{"compound": "Ag2CdSnS4", "space_group": "I-42m", "system": "(001) surface, ending in half a plane of Ag over 2 S, from the bulk band edges", "method": "r2SCAN+rVV10", "CBM depth below vacuum [eV]": 4.8}
{"compound": "NaRhF6", "space_group": "#225", "system": "(001) surface, 8.3 Å film", "method": "r2SCAN meta-GGA", "CBM depth below vacuum [eV]": 7.8}